{"formula": "Ca3O12Si3V2", "sg": "P-1", "xc": "r2SCAN+U", "electron DOS effective mass [m0]": 6.0, "CB effective density of states at room temperature [per cm³]": 3.7e+20, "gap to the next-higher conduction band in the same spin channel [eV]": 0.00, "energy offset to the CBM of the other spin channel [eV]": 1.28, "effective hole mass [m0]": 8.0, "m*_DOS,h [m0]": 3.5}
{"formula": "Ca(PF6)F", "sg": "P-1", "xc": "r2SCAN meta-GGA", "electron DOS effective mass [m0]": 0.67, "CB effective density of states at room temperature [per cm³]": 1.4e+19, "energy separation to the next conduction band [eV]": 1.04, "effective hole mass [m0]": 25, "m*_DOS,h [m0]": 23, "effective density of states in the valence band at room temperature [per cm³]": 2.8e+21}
{"formula": "SrTeO4 (strontium tellurate)", "sg": "I4_1/a", "xc": "r2SCAN meta-GGA", "electron DOS effective mass [m0]": 0.49, "CB effective density of states at room temperature [per cm³]": 8.7e+18, "energy separation to the next conduction band [eV]": 1.82, "effective hole mass [m0]": 8.4, "m*_DOS,h [m0]": 15, "effective density of states in the valence band at room temperature [per cm³]": 1.5e+21}
{"formula": "PbMnCl6", "sg": "C2/c", "xc": "r2SCAN+U+rVV10", "electron DOS effective mass [m0]": 1.4, "CB effective density of states at room temperature [per cm³]": 4e+19, "gap to the next-higher conduction band in the same spin channel [eV]": 0.04, "energy offset to the CBM of the other spin channel [eV]": 1.70, "effective hole mass [m0]": 3.9, "m*_DOS,h [m0]": 3.6}